Simulation summary

Within r²SCAN, tetragonal Co3Si8Y2 (I4mm) is found to have a net moment per formula unit of 0.00 μB.
Within LDA, trigonal BiMnO6Sb (P312) (remark: other calculations of this phase find no net moment) is found to have a magnetic moment of 3.05 μB per formula unit.
tetragonal In2SnTe (I-42d) was studied in r2SCAN+rVV10, where its total magnetic moment per formula unit equals 0.00 μB.
monoclinic Br6PuRb2 (P21/c) was studied in r2SCAN+U, where its net moment per formula unit equals 0.00 μB.
In17RuNbMo2O36 (P1) was studied in r²SCAN, where its total magnetic moment equals 4.00 μB/formula unit.
tetragonal Al3RuSc4 (P4/mmm) was studied in r²SCAN, where its total magnetic moment per formula unit equals 0.00 μB.
tetragonal BiLi3O4 (I4/mmm) was studied in r²SCAN, where its magnetic moment equals 0.00 μB per formula unit.
Within r²SCAN, monoclinic Cu7Dy3Si4 (C2/m) (remark: 4f moments left out) is found to have a total spin moment per formula unit of 0.00 μB.
Within r2SCAN+U, LaMnRhO4 (P4/nmm) (remark: the magnetic order is undecided) is found to have a total magnetic moment of 4.44 μB/formula unit.
Within r²SCAN, monoclinic Mg2NdO6Ru (Pc) (remark: 4f moments left out) is found to have a magnetic moment of 0.00 μB/formula unit.
tetragonal Al2MgO10Te2 (P42/mnm) was studied in r²SCAN, where its net moment per formula unit equals 0.00 μB.
tetragonal CuHTi (P4/nmm) was studied in r²SCAN, where its magnetic moment per formula unit equals 0.00 μB.
tetragonal LuRe2Si2 (I4/mmm) was studied in r²SCAN, where its net magnetic moment equals 0.00 μB/formula unit.
Within MS0, Fe7Ir (I4/mmm) is found to have a net moment of 17.48 μB/formula unit.
Within r²SCAN, tetragonal CdGe2PdY (I-4m2) is found to have a magnetic moment of 0.00 μB per formula unit.
monoclinic Al2Cu2SeTe3 (C2) was studied in r2SCAN+rVV10, where its total magnetic moment equals 0.00 μB/formula unit.
orthorhombic GeHfSe3 (Pnma) was studied in r2SCAN+rVV10, where its net moment m per formula unit equals 0.00 μ_B.
monoclinic BeNd2O6Ti (C2/m) was studied in r²SCAN (remark: 4f moments left out), where its net magnetic moment equals 0.00 μB/formula unit.
triclinic Na8S31Ti8 (P1) was studied in r2SCAN+rVV10, where its net moment equals 0.00 μB/formula unit.
tetragonal Cu4HfO4 (I41/a) was studied in r²SCAN, where its total magnetic moment per formula unit equals 0.00 μB.
Within LDA+U+SOC, trigonal Gd2InPd6 (P-3m1) (remark: another spin order may be lower) is found to have a total spin moment of 14.18 μB per formula unit.
Within r²SCAN, orthorhombic Ga4Lu3Ni2 (Pnma) is found to have a total spin moment of 0.00 μB per formula unit.
hexagonal Co4FePt (P6/mmm) was studied in r2SCAN-L, where its total magnetization equals 10.07 μB per formula unit.
Within r2SCAN+rVV10, tetragonal AgCdCuSiTe4 (I-4) is found to have a magnetic moment of 0.00 μB per formula unit.
Within r2SCAN+rVV10, monoclinic ClGaS4Sb2 (P21/m) is found to have a total magnetization of 0.00 μB per formula unit.
Within PBEsol, cubic Al3Pd4Zn (Im-3m) is found to have a magnetic moment of 0.00 μB per formula unit.
cubic As2Se3 (diarsenic triselenide) (Ia-3) was studied in r2SCAN+rVV10, where its net magnetic moment equals 0.00 μB per formula unit.
FeZrCl6 (P-31c) was studied in r2SCAN+rVV10, where its magnetic moment equals 0.00 μB per formula unit.
tetragonal AcGaGe2Ni (I4mm) was studied in r²SCAN, where its net moment equals 0.00 μB/formula unit.
Within r²SCAN, trigonal Re2SSe2Te (P3m1) is found to have a net moment per formula unit of 0.47 μB.
MnPt2 (I41/amd) was studied in OFR2, where its total magnetic moment per formula unit equals 0.00 μB.
cubic CoGaMgNi (F-43m) was studied in r²SCAN, where its magnetic moment per formula unit equals 0.00 μB.